DFT results

| formula | symmetry | theory | average In-site bond length (3 nearest neighbors) [angstrom] |
|---|---|---|---|
| In6CN2 | C2/m | r²SCAN | 2.381 |